First-principles data

Ir2BeZn (space group Fm-3m), element: Zn by a learned potential, harmonic, on a structure that the potential relaxed and DFT didn't -> ratio of the lowest phonon gap's upper edge to its lower (1 if there is no gap) by a learned potential 1.52, zero-point energy by a learned potential 38.4 meV per atom, vibrational entropy at 298 K by a learned potential 122.0 J/(mol K), mean frequency of Zn's vibrations by a learned potential 237 cm⁻¹, root-mean-square displacement of Zn along one axis at 298 K by a learned potential 0.071 Å
LiYbAs (space group P-62m) by a learned potential, harmonic, on a structure that the potential relaxed and DFT didn't -> ratio of the lowest phonon gap's upper edge to its lower (1 if there is no gap) by a learned potential 1.54, zero-point energy by a learned potential 33.9 meV per atom, vibrational entropy at 298 K by a learned potential 101.7 J/(mol K)
Li17Sr2 (space group R-3m), element: Sr by a learned potential, harmonic, on a structure that the potential relaxed and DFT didn't -> ratio of the lowest phonon gap's upper edge to its lower (1 if there is no gap) by a learned potential 1.32, zero-point energy by a learned potential 37.2 meV per atom, vibrational entropy at 298 K by a learned potential 562 J/(mol K), mean frequency of Sr's vibrations by a learned potential 67 cm⁻¹, root-mean-square displacement of Sr along one axis at 298 K by a learned potential 0.165 Å
K2NbClF6 (space group Fmm2) by PET-OMat, harmonic (on a structure that the potential relaxed and DFT didn't) -> ratio of the lowest phonon gap's upper edge to its lower (1 if there is no gap) by a learned potential 1.19, zero-point energy by a learned potential 43.4 meV per atom, vibrational entropy at 298 K by a learned potential 322 J/(mol K), harmonic heat capacity at 298 K by a learned potential 217 J/(mol K)
KSrAs (space group P63/mmc), element: Sr by a learned potential, harmonic, on a structure that the potential relaxed and DFT didn't -> ratio of the lowest phonon gap's upper edge to its lower (1 if there is no gap) by a learned potential 1, zero-point energy by a learned potential 21.1 meV per atom, vibrational entropy at 298 K by a learned potential 126.0 J/(mol K), mean frequency of Sr's vibrations by a learned potential 105 cm⁻¹, root-mean-square displacement of Sr along one axis at 298 K by a learned potential 0.118 Å
CaAl2P2 (space group P6_3/mmc) by a learned potential, harmonic, on a structure that the potential relaxed and DFT didn't -> ratio of the lowest phonon gap's upper edge to its lower (1 if there is no gap) by a learned potential 1, zero-point energy by a learned potential 48.3 meV per atom, vibrational entropy at 298 K by a learned potential 117.0 J/(mol K)
Li2PdSi (space group F-43m), element: Si by a learned potential, harmonic, on a structure that the potential relaxed and DFT didn't -> ratio of the lowest phonon gap's upper edge to its lower (1 if there is no gap) by a learned potential 1.47, zero-point energy by a learned potential 52.1 meV per atom, vibrational entropy at 298 K by a learned potential 94.4 J/(mol K), mean frequency of Si's vibrations by a learned potential 239 cm⁻¹, root-mean-square displacement of Si along one axis at 298 K by a learned potential 0.088 Å
MoRuGe (space group Pnma), element: Ge by a learned potential, harmonic, on a structure that the potential relaxed and DFT didn't -> ratio of the lowest phonon gap's upper edge to its lower (1 if there is no gap) by a learned potential 1.03, zero-point energy by a learned potential 34.8 meV per atom, vibrational entropy at 298 K by a learned potential 92.1 J/(mol K), mean frequency of Ge's vibrations by a learned potential 218 cm⁻¹, root-mean-square displacement of Ge along one axis at 298 K by a learned potential 0.069 Å